MnAl2Ge (space group No. 63) by r2SCAN, quasi-harmonic to first order => α_V/3 at 300 K (r2SCAN) 17.25 ×10⁻⁶ K⁻¹, linear thermal expansivity α averaged from 300 K to 1000 K using the r2SCAN meta-GGA 18.9 ×10⁻⁶ K⁻¹, r2SCAN Grüneisen parameter γ at 300 K 1.88, (∂P/∂T)_V at 300 K (r2SCAN) 4.67 MPa/K
Rb2SeCl4Br2 (space group No. 139), lattice fixed to that of Rb2SCl4Br2 by optPBE-vdW => electron effective mass 0.51 mₑ
K2Mg(H2P2O7)2·2H2O (space group No. 2) by DFT-r2SCAN => C44 12.3 GPa, C55 8.3 GPa, C66 9.6 GPa, C14 0.4 GPa, C15 3.4 GPa, C16 5.9 GPa
LiIn2AsTe2 (space group I-4m2) by PBEsol+D3 => softest optical mode frequency at q = 0 (negative if unstable) 27.82 1/cm
Ac2FeN3 (space group No. 71) by r2SCAN shifted to the HSE06 gap => calculated absorption onset relative to the band gap 0.39 eV, direct absorption edge (α = 10 μm⁻¹) 1.56 eV, direct-transition absorption coefficient α(589 nm) 36 per μm, ideal solar cell efficiency for a 0.5 μm thick absorber with direct absorption only 15.8 %
MgZn3SeTe3 (space group No. 38) by DFT-r2SCAN => electron effective mass 0.13 mₑ
MgMn2S4 (space group No. 10) by DFT-r2SCAN => heat of formation -1.06 eV atom⁻¹
CsRbOsO2F4 (space group No. 8), under biaxial strain of +3% in the (001) plane by DFT-r2SCAN => softest optical mode frequency at q = 0 (negative if unstable) 51.07 1/cm, mean electronic dielectric constant ε_∞ 2.518, direction-averaged n(0) 1.587